r2SCAN+SOC gives Rb₄PoO (Cmcm, #63) a valence-band spin-splitting energy of 0.00 meV, a spin-splitting coefficient α_VB of 0.00 eV Å, a conduction-band spin splitting of 0.00 meV and a SOC-induced spin-splitting parameter α (conduction band) of 0.00 eV Å. r2SCAN+SOC gives GaAl3N4 (Pm) a valence-band spin-splitting energy of 8 meV, a spin-splitting coefficient α_VB of 0.24 eV Å and a conduction-band spin splitting of 0.00 meV.